Compound & Symmetry & Functional & Result \\
\hline
GaSb$_{3}$STe$_{5}$ & #160 & PBE+D3(BJ) & conventional cell volume (hexagonal axes, 30 atoms) 860.1 Å³ \\
MnSn$_{2}$ & #140 & vdW-DF-cx & cell volume 227.5 Å³; number of formula units Z 4 \\
NaCoTaO$_{4}$ & #7 & r²SCAN+U & volume of the conventional unit cell 501.1 Å³; number of formula units Z 6 \\
AuCu I & - & PET-OMat-S (machine-learned potential) & volume of the unit cell (Z = 1) 29.77 Å³ \\
NaSrHfNbO$_{6}$ & #216 & MACE-MPA-0+D3(BJ) (machine-learned potential) & unit cell volume 535.0 Å³; number of atoms in the cell 40 \\
YPt$_{2}$B$_{2}$C & #139 & PET-OMat-S (machine-learned potential) & conventional cell volume 155.6 Å³; number of formula units Z 2 \\
Na$_{2}$AgCuI$_{4}$ & #111 & PBE+D3 & volume of the unit cell 292.9 Å³; number of formula units Z 1 \\
InGaPAs & #160 & GFN1-xTB (tight binding) & unit cell volume (hexagonal axes) 293.1 Å³; number of formula units Z 3; volume per atom 24.43 Å³ \\
ScIn3O6 & R3 & DFT (PBE) & volume of the unit cell (hexagonal axes) 388.7 Å³; number of atoms in the cell 30 \\
Ba$_{5}$Sb$_{2}$P$_{2}$ & #9 & r2SCAN meta-GGA & unit-cell volume (Z = 4) 1338 Å³ \\
Ga$_{4}$Al$_{3}$Sb$_{7}$ & #160 & PET-OMAD-S (machine-learned potential) & conventional cell volume (hexagonal axes, Z = 3) 1208 Å³; volume per atom 28.77 Å³ \\
Hf$_{2}$CBi & #194 & SevenNet-0 (machine-learned potential) & unit cell volume 146.0 Å³; number of formula units Z 2; volume per atom 18.25 Å³ \\
CaPd$_{2}$Au$_{4}$ & #139 & r²SCAN+SOC & conventional cell volume (14 atoms) 257.6 Å³; volume per atom 18.40 Å³ \\
LiAlTiO$_{4}$ & #91 & r²SCAN+rVV10 & volume of the unit cell 270.8 Å³; number of formula units Z 4 \\
BaNi2F6 & P-31m & r²SCAN+U & volume of the conventional unit cell (9 atoms) 136.7 Å³; volume per atom 15.19 Å³ \\
Mo$_{5}$Pd & #123 & PET-OMAD-S (machine-learned potential) & unit-cell volume (6 atoms) 91.73 Å³; volume per atom 15.29 Å³ \\
β-MoSi2 & P6222 & PBE+D2 & volume of the unit cell (Z = 3) 119.1 Å³; volume per atom 13.23 Å³ \\
α-CO & - & rev-vdW-DF2 & unit cell volume 168.5 Å³; number of formula units Z 4 \\
Ag2S & Cmcm & r²SCAN-L & unit cell volume 246.8 Å³; number of formula units Z 4; volume per atom 20.57 Å³ \\
Li(H$_{2}$SeO$_{3}$)(HSeO$_{3}$) & #7 & r2SCAN meta-GGA & volume of the unit cell 259.7 Å³; number of atoms in the cell 24; volume per atom 10.82 Å³ \\
BaHgSe2 & Pmc21 & MS2 & unit cell volume (Z = 4) 499.8 Å³; volume per atom 31.24 Å³ \\
TeSO$_{4}$ & #46 & r2SCAN meta-GGA & unit cell volume 361.4 Å³; number of atoms in the cell 24 \\
Ca4ClF7 & Pm & BLYP+D3 & unit-cell volume 186.6 Å³; number of formula units Z 1 \\
Pb$_{2}$HfTiO$_{6}$ & #38 & LAK & unit cell volume 276.6 Å³; number of formula units Z 2 \\